Compound	System	Method	D(E) averaged from about 0.2 eV below to about 0.2 eV above E_F [states/eV per atom]	avg. Fermi velocity v_F [10⁵ m/s]
Heusler HfPd2Al	P = 4 GPa	LDA	0.576	4.635